compound  space group  system  theory  remark  result
Ta5W2VC8  Cm  neutral C vacancy (next to 3 Ta and 3 W), 48-atom cell  DFT-r2SCAN  -  DOS within ~0.4 eV of E_F 0.342 states/eV per atom
NiAuSn4  P4/mmm  -  DFT-HSE06  -  DOS within ~0.4 eV of E_F 0.381 states/eV per atom; highest Γ-point phonon frequency of the simulation cell 162.3 cm⁻¹
Cu2Ag3  I4/mmm, tetragonal  Ni_{Cu}, 1 out of 10  DFT-HSE06  -  DOS within ~0.4 eV of E_F 0.225 states/eV per atom
NiCuO2  C2/m, monoclinic  collinear up-up-down state  DFT-r2SCAN  -  DOS within ~0.4 eV of E_F 0.391 states/eV per atom; degree of spin polarisation around E_F 7.49 %; largest local spin magnetic moment μ_spin 1.527 μB; total energy relative to the ferromagnetically initialised calculation 228.1 meV per Ni atom
Bi2La3Te  P-3m1, trigonal  neutral Te_{i}, cell size N_atoms = 24  r2SCAN+SOC  -  DOS within ~0.4 eV of E_F 0.355 states/eV per atom
AlAuV4C2  P-6m2, hexagonal  neutral Au_{Al}, cell size N_atoms = 32  DFT-r2SCAN  -  DOS within ~0.4 eV of E_F 0.555 states/eV per atom
Au3FeF7  Cmmm, orthorhombic  -  AM05  -  DOS within ~0.4 eV of E_F 0.483 states/eV per atom; degree of spin polarisation around E_F -30.15 %; largest local spin magnetic moment μ_spin 4.098 μB
Al10Cu2Pt3  C2/m, monoclinic  -  DFT-r2SCAN  doubtful  DOS within ~0.4 eV of E_F 0.345 states/eV per atom
Co2Ru7Mo  Cm, monoclinic  neutral V_{Ru} (site 7 of 7), cell size N_atoms = 30  HISS  -  DOS within ~0.4 eV of E_F 0.685 states/eV per atom
Ti6N  P-31m  neutral N vacancy, 28-atom cell  DFT-HSE06  -  DOS within ~0.4 eV of E_F 0.488 states/eV per atom
NbCo3Al2  P4/mmm  -  DFT-PBEsol  -  DOS within ~0.4 eV of E_F 0.600 states/eV per atom
Rh5Mo3  Amm2, orthorhombic  -  DFT-r2SCAN  -  DOS within ~0.4 eV of E_F 0.758 states/eV per atom